formula & space group & case & method & result \\
\hline
Cr$_{2}$Pd$_{9}$Te & P4/mmm & - & r²SCAN & electrons per atom (filled shells, Te 5p) 3.8; band centre from the Fermi level (filled shells, Te 5p) -5.32 eV \\
MgP$_{4}$ & P2$_{1}$/c & positive charge carriers (holes) & HSE06 + spin-orbit coupling & Seebeck coefficient at 600 K (doping 1e+18 per cm³) 617 μV/K; Seebeck coefficient at 600 K (doping 1e+19 per cm³) 422 μV/K; Seebeck coefficient at 600 K (doping 1e+20 per cm³) 247 μV/K; Seebeck coefficient at 600 K (doping 1e+21 per cm³) 95 μV/K \\
CaRhSi$_{3}$ & I4mm & - & r²SCAN & resistivity times mean free path along worst axis 17.1 ×10⁻¹⁶ Ω m² \\
TiIr$_{3}$Al$_{2}$ & P4/mmm & (116) facet & r²SCAN & surface energy 2.52 J/m² \\